Computed values

Formula; Symmetry; Theory; Net magnetic moment per formula unit [μB]
CaBe2P2; P-3m1; r²SCAN; 0.00